Computed values

formula, space group, functional, result
Ga3InN4, P-4m2, PBEsol, conventional cell volume (8 atoms) 98.53 Å³
AgZnSr2P2, P-6m2, PBEsol, conventional cell volume 133.7 Å³; number of atoms in the cell 6
KCr2H5, Imm2, r²SCAN, cell volume V (Z = 2) 186.9 Å³
NbTiPb2O6, P4/mmm, mBEEF, unit cell volume (Z = 1) 128.2 Å³